First-principles data

Formula  Functional  Remark  Valence offset (film less substrate) [eV]  Conduction offset (film less substrate) [eV]
In$_2$Ge$_2$O$_7$(110)/K$_2$SiF$_6$(111) interface  r²SCAN+rVV10 with HSE06 band edges  -  1.64  -4.69
KDyS$_2$(0001)/CuGaSe$_2$(101) interface  r²SCAN+rVV10 with HSE06 band edges  4f levels left out  1.09  2.89
CdGeAs$_2$(100)/MgGeP$_2$(001) interface  r²SCAN+rVV10 with HSE06 band edges  not checked against measurements  0.74  -0.90
R-3m RbTmS2(0001) on I-42d AgInS2(101)  r²SCAN+rVV10 with HSE06 band edges  4f levels left out  1.34  3.07
KErTe$_2$(11-20)/Cu$_2$SnS$_3$(010) interface  r²SCAN+rVV10 with HSE06 band edges  4f levels left out  -0.13  0.91
Sm$_2$O$_2$Te(103)/AlSb(110) interface  r²SCAN+rVV10 with HSE06 band edges  4f levels left out  -1.14  -0.67
R-3m YOF(0001) on Cmce P(010)  r²SCAN+rVV10 with HSE06 band edges  -  -2.92  3.35
CdZnTe$_2$(112) [zincblende (110)]/cubic CdSe(110) interface, coincidence cell 2  r²SCAN+rVV10 with dielectric-dependent hybrid r²SCAN band edges  not checked against measurements  0.94  0.99